Pd2AuZn, slab model of the (110) surface, ~9 Å thick | DFT (PBEsol) | DOS near EF (about ±0.2 eV): 0.265 states/eV per atom
CmCu2P2 (space group P-3m1) | r2SCAN meta-GGA | absorption cross section per unit volume of a small sphere in water from 400 to 700 nm: 16 μm²/μm³ | absorption cross section per unit volume of a small sphere in water from 700 to 1350 nm: 12 μm²/μm³
Cs4CuGaTe4 (space group I-4) | r2SCAN+rVV10 | density: 3.79 g/cm³ | cohesive energy of the solid: 2.91 eV/atom
Zr3S (space group P6322) | DFT (PBEsol) | a: 5.841 angstrom | cell parameter along the c axis: 5.706 angstrom | density: 6.024 g/cm³ | avg. NN distance rNN: 2.449 angstrom
Ba3Sc2ZrO9 (space group P-3m1), lutetium-on-scandium substitution, on 1 of 4 sublattice sites | BEEF-vdW (remark: doubtful: it includes the strain energy of another functional's geometry) | substitution energy E_sub: 0.4 eV
Pt3In0.5Zn0.5 (space group Pm-3m), random alloy | r2SCAN meta-GGA | formation energy: -0.4 eV/atom
Y2Pt6Sn (space group C2/m) | r2SCAN meta-GGA | absorption cross section per unit volume of a small sphere in water from 400 to 700 nm: 15 μm²/μm³ | absorption cross section per unit volume of a small sphere in water from 700 to 1350 nm: 4.6 μm²/μm³
AgBi2RhO6 (space group R3), mobile holes (h⁺) | HSE06 + SOC | peak relaxation-time-normalized power factor at 300 K: 22 ×10¹⁰ W/(m K² s) | peak relaxation-time-normalized power factor at 600 K: 38 ×10¹⁰ W/(m K² s) | peak relaxation-time-normalized power factor at 900 K: 42 ×10¹⁰ W/(m K² s)
Cs2BaU2Se7 (space group I4/mmm) | HSE06 hybrid DFT | calculated Eg (direct): 1.47 eV
Ta7W (space group P-4m2) | r2SCAN meta-GGA | density: 16.57 g/cm³ | cohesive energy of the solid: 7.92 eV/atom | Fermi-level density of states: 1.093 per eV per atom
K2Sn2O3 (space group I213), (100) surface, ending in half a plane of K4O2 over O, from the bulk band edges | r2SCAN meta-GGA (remark: The ionisation energy lies outside the usual range, so it may be wrong) | surface ionization potential (IP): 1.3 eV
Cs2NaMnF6 (space group C2/m), (100) surface, ending in Cs over F and Cs, from the bulk band edges | r2SCAN+U | surface EA: 3.0 eV